Computed values

Compound, Space group, Theory, Result
AlWCN, P3m1, PET-OMAD-S (machine-learned potential), unit-cell volume 46.86 Å³; number of formula units Z 1; volume per atom 11.72 Å³
BaLaCuO2(BO3), P4bm, r²SCAN, cell volume 233.5 Å³; number of formula units Z 2
SrCa2In4O9, R32, r²SCAN, unit-cell volume (hexagonal axes) 678.9 Å³; number of atoms in the cell 48; volume per atom 14.14 Å³
TiO2 (titanium dioxide), P4_2/nmc, PET-OMat-S (machine-learned potential), unit-cell volume (6 atoms) 61.01 Å³